We ran HISS on Cd3Zn2Se4Te [Cm] (at 6 GPa) and found that its calculated smallest direct gap is 2.173 eV.